DFT results

crystal & symmetry & method & B0 [GPa] \\
\hline
ordered YTe0.75S0.25 & R-3m, no. 166 & r2SCAN+rVV10 & 73 \\